Calculated properties

Task: estimate the HSE06 hybrid DFT result for a Mg–N defect pair (Mg_Zr–N_O) in monoclinic zirconia in P2₁/c (remark: shallow levels aren't counted).
Answer: lower limit of the stable charge-state range -3 e

Task: estimate the HSE06 hybrid DFT result for a magnesium divacancy (V_Mg–V_Mg) in rock-salt magnesium oxide (remark: v_Mg–v_Mg(-4) may not be converged; shallow levels aren't counted).
Answer: lower limit of the stable charge-state range -4 e